NaCaTi<sub>2</sub>W<sub>2</sub>Co<sub>4</sub>GeAs<sub>5</sub> in Pm by DFT (r2SCAN) → density 7.25 g/cm³, energy above competing phases 54 meV/atom, cohesive energy 4.64 eV/atom